Simulation summary

When Y$_4$CS$_3$ [I4/mmm, No. 139] is calculated with DFT (r2SCAN), the ΔE$_f$ is -1.89 eV per atom.
We ran DFT (LDA) on MoCoCu2 [P4mm] (remark: doubtful: it includes the strain energy of another functional's geometry) and found that its ΔE$_f$ is 0.14 eV per atom.